DFT results

We ran band alignment in G0W0 (on r²SCAN's bands) on the (110) surface of Zn3Ta2O8 (C2/c) and found that its E_vac − E_VBM at the G0W0 level is 8.91 eV and its EA (G0W0, most stable surface) is 3.02 eV.